Calculated properties

| Crystal | Symmetry | Method | Result |
|---|---|---|---|
| Ag1 In2 Li1 Te4 | I-4 | PET-OMat-S+D3(BJ) (machine-learned potential) | unit cell volume 522.5 Å³; number of atoms in the cell 16 |
| palladium(II) selenite | P2₁/m | r2SCAN+rVV10 | unit cell volume 150.1 Å³; number of atoms in the cell 10; volume per atom 15.01 Å³ |
| stannite Cu₂HgSnSe₄ | - | SevenNet-0 (machine-learned potential) | unit cell volume 408.4 Å³; number of atoms in the cell 16 |
| Cu17 Mn7 Pd4 | P4mm | GGA-PBE | unit cell volume (Z = 1) 369.3 Å³; volume per atom 13.19 Å³ |
| O1 Sb1 Te1 | I4/mmm | MS0 | unit cell volume (Z = 4) 263.0 Å³ |
| Fr1 Hg1 Li1 Se1 Te1 | C222₁ | r²SCAN | unit cell volume 652.6 Å³; number of formula units Z 4; volume per atom 32.63 Å³ |
| baria | P4/nmm | r2SCAN+rVV10 | unit cell volume 81.84 Å³; number of atoms in the cell 4 |
| Na2 O7 Ra1 U2 | I4/mmm | r2SCAN+U | unit cell volume (24 atoms) 385.0 Å³; volume per atom 16.04 Å³ |
| Li1 S2 Sb1 | C2/c | GGA-PBEsol | unit cell volume (16 atoms) 315.0 Å³ |
| Pb1 Se2 Te2 Zn3 | R3m | GGA-PBEsol | unit cell volume (hexagonal axes) 675.2 Å³; number of formula units Z 3 |
| KGe | I41/acd | r²SCAN | unit cell volume (64 atoms) 2001 Å³ |
| K2 O2 Pd1 | Immm | SCAN | unit cell volume 170.0 Å³; number of atoms in the cell 10 |